Calculated properties

- Pb2CuO2F2 [I4/mmm]: HSE cell volume V (14 atoms) 206.2 Å³
- strontium manganese scandium oxide Sr2MnScO6 [Fm-3m]: r²SCAN+U cell volume V 489.2 Å³, number of formula units Z 4
- TiZr3S6Se2 [R-3m]: vdW-DF2 cell volume V (hexagonal axes, 36 atoms) 905.4 Å³
- calcium beryllium arsenide CaBe2As2 [P-3m1]: PET-OMAD-S (machine-learned potential) cell volume V (Z = 1) 86.34 Å³, volume per atom 17.27 Å³
- Pb2Hg2STe3 [P3m1]: GGA-PBEsol cell volume V 289.4 Å³, number of formula units Z 1
- molybdenum tungsten oxide MoWO6 [P4mm]: GGA-PBEsol cell volume V 111.8 Å³, number of atoms in the cell 8
- defect chalcopyrite zinc gallium selenide: PW91 cell volume V 348.9 Å³, number of atoms in the cell 14
- BaAuZn2Ga intermetallic [I4mm]: GGA-PBEsol cell volume V (10 atoms) 215.0 Å³
- calcium lanthanum antimonide Ca3LaSb3 [R-3]: r²SCAN+rVV10 cell volume V (hexagonal axes, 42 atoms) 1480 Å³, volume per atom 35.25 Å³
- ν-samarium borate: r²SCAN cell volume V (Z = 4) 235.2 Å³, volume per atom 11.76 Å³
- copper gold selenide CuAu5Se3 [P1]: r²SCAN+rVV10 cell volume V (72 atoms) 1490 Å³
- silicon diiodide [P63/m]: r²SCAN+rVV10 cell volume V (18 atoms) 935.5 Å³
- Lu2Mn3Ni14 [R-3m]: r²SCAN cell volume V (hexagonal axes, 57 atoms) 717.6 Å³
- K2Si4O9 [P63/m]: HSEsol cell volume V 355.2 Å³, number of formula units Z 2, volume per atom 11.84 Å³
- DyIr4Ge2 [P42/mnm]: GGA-PBE cell volume V 234.4 Å³, number of formula units Z 2, volume per atom 16.74 Å³
- HfAg intermetallic [P4/nmm]: LAK cell volume V 81.92 Å³, number of formula units Z 2
- Sn2CdPb2SeTe4 [Amm2]: PET-OMAD-S (machine-learned potential) cell volume V (40 atoms) 1212 Å³, volume per atom 30.31 Å³
- cubic NaWO3: r²SCAN cell volume V 58.25 Å³, number of atoms in the cell 5
- cesium aluminum gallium sulfide Cs2AlGaS4 [C2]: GGA-PBEsol cell volume V 482.5 Å³, number of atoms in the cell 16
- MgTiIrGa intermetallic [F-43m]: PET-OMAD-S (machine-learned potential) cell volume V 237.2 Å³, number of atoms in the cell 16
- VP2O7 [P21/c]: r²SCAN+U cell volume V (Z = 4) 586.4 Å³
- Ir6Sn2GeB6 [Fmmm]: r²SCAN cell volume V 754.0 Å³, number of formula units Z 4
- SnBrCl [Pmc21]: r²SCAN+rVV10 cell volume V (Z = 4) 343.7 Å³
- TlGeH [P-3m1]: r²SCAN+rVV10 cell volume V (Z = 2) 136.3 Å³
- cesium aluminum telluride CsAlTe3 [P21/c]: r²SCAN cell volume V 832.2 Å³, number of atoms in the cell 20
- Gd2VO4(AsO4) [I-4m2]: r²SCAN cell volume V (24 atoms) 327.8 Å³, volume per atom 13.66 Å³
- Nb2Sn2TeS5Se2 [Cm]: r²SCAN+rVV10 cell volume V 583.1 Å³, number of formula units Z 2
- K2BrCl [P-6m2]: MS0 cell volume V (4 atoms) 168.5 Å³
- barium iodide [Fm-3m]: GGA-PBEsol cell volume V (12 atoms) 542.5 Å³
- Li4Zn3 intermetallic [I4/mmm]: GGA-PBEsol cell volume V (14 atoms) 212.1 Å³
- indium aluminum phosphide InAl2P3 [P3m1]: LAK cell volume V 135.8 Å³, number of formula units Z 1
- Mg3Rh2Ga2 [R-3m]: r²SCAN cell volume V (hexagonal axes) 342.7 Å³, number of atoms in the cell 21